r²SCAN + SOC gives La12Co6Ag [Im-3] a local orbital moment on La for spin quantisation along the c axis of -0.003 μB, a local orbital moment on Co for spin quantisation along the c axis of 0.038 μB, an orbital contribution to the La magnetic moment with spins oriented along the a axis of -0.002 μB and an orbital contribution to the Co magnetic moment with spins oriented along the a axis of 0.039 μB.
r²SCAN + SOC predicts that electrons as charge carriers in InGeTaO$_{6}$ [P$\bar{3}$1c] has an absolute Seebeck coefficient S(T = 600 K) at doping level N = 1e+18 cm⁻³ of -493 uV/K, an absolute Seebeck coefficient S(T = 600 K) at doping level N = 1e+19 cm⁻³ of -301 uV/K, an absolute Seebeck coefficient S(T = 600 K) at doping level N = 1e+20 cm⁻³ of -152 uV/K and an absolute Seebeck coefficient S(T = 600 K) at doping level N = 1e+21 cm⁻³ of -93 uV/K.
hybrid DFT (HSE06) predicts that CaCN$_{2}$ [R$\bar{3}$m] has a calculated band gap of 4.82 eV.
DFT-PBEsol gives InGa4P2As3 [Imm2] a calculated minimum direct band gap of 0.532 eV.
HISS+SOC gives NiSnSb [R$\bar{3}$m] a density of electronic states g(E) within roughly 0.2 eV on either side of the Fermi level of 0.391 states/eV per atom.
r²SCAN with HSE06 band edges predicts that Ti on Al's site in zinc-blende AlAs [F-43m] has a no. of unpaired electrons for defect charge +1 of 0.00, a no. of unpaired electrons for defect charge 0 of 1 and a no. of unpaired electrons for defect charge -1 of 2.
MACE-MPA-0 (machine-learned potential) gives Y$_{12}$AlSn$_{3}$ [P4/mmm] a softest optical mode frequency at q = 0 (negative if unstable) of 42.31 cm⁻¹.
DFT (r2SCAN) gives Ca$_{3}$IrIn$_{3}$Ge$_{2}$ [P$\bar{6}$2m] a dip position in the reflection spectrum of 420 nm and a dip reflectance of 43 %.